First-principles data

r2SCAN gives IrRh5Al8 (space group P2/m) (-0.75% biaxial strain in the (001) plane) a longest Al–neighbour distance in the first coordination sphere of 3.107 Å and an out-of-plane strain normal to (001) of 0.631 %.
r2SCAN predicts that NiAl3 (space group C2/m) (uniaxially strained by +2% along [100]) has a longest Al–neighbour distance in the first coordination sphere of 2.879 Å and a ⟨ε⊥⟩ of -0.782 %.
r2SCAN gives Co3Al2Ge2 (space group Immm) ((100) plane strained biaxially by +0.5%) a longest Al–neighbour distance in the first coordination sphere of 3.003 Å and an out-of-plane strain normal to (100) of -0.353 %.